r2SCAN predicts that ZnGeAsP in Cc has a Frohlich coupling strength for holes of 0.101, a binding energy E_pol of a hole polaron of 3.9 meV and a mean energy of the longitudinal polar phonons of 39 meV. r²SCAN+rVV10 and r²SCAN gives BiCaBS4 in C2/m a Frohlich coupling strength for holes of 2.67, a binding energy E_pol of a hole polaron of 66 meV and a mean energy of the longitudinal polar phonons of 24 meV. r2SCAN gives ordered Hf0.5Ti0.5O2 in I41/a a Frohlich coupling strength for holes of 3.09, a binding energy E_pol of a hole polaron of 233 meV and a mean energy of the longitudinal polar phonons of 72 meV. r2SCAN predicts that GaSnO4B in Pnma has a Frohlich coupling strength for holes of 3.56, a binding energy E_pol of a hole polaron of 226 meV, a hole-polaron mass m_pol of 4.5 m_e and a mean energy of the longitudinal polar phonons of 60 meV.